According to r²SCAN+rVV10, harmonic, tetragonal AsCsSr (P4/nmm, tetragonal) (element: Cs) has a lowest zone-center optical phonon frequency (dispersion-corrected r2SCAN, negative if imaginary) of 33 cm-1, an ω$_{max}$(Γ) (r2SCAN, no LO-TO splitting) of 159 cm-1, a min. cell-doubling phonon freq. (r2SCAN, imaginary as negative) of 15 cm-1, a r2SCAN most negative phonon frequency (0 if no imaginary modes) of 0 cm-1, a phonon cutoff frequency from r2SCAN of 181 cm-1 and a mean vibrational frequency from the r²SCAN functional of 90 cm-1.
At the r²SCAN+rVV10, harmonic level, hexagonal S$_{2}$ScTl (P6$_{3}$/mmc, hexagonal) (element: Tl) shows a lowest zone-center optical phonon frequency (dispersion-corrected r2SCAN, negative if imaginary) of 29 cm-1, an ω$_{max}$(Γ) (r2SCAN, no LO-TO splitting) of 378 cm-1, a min. cell-doubling phonon freq. (r2SCAN, imaginary as negative) of 19 cm-1, a r2SCAN most negative phonon frequency (0 if no imaginary modes) of 0 cm-1, a phonon cutoff frequency from r2SCAN of 378 cm-1 and a mean vibrational frequency from the r²SCAN functional of 171 cm-1.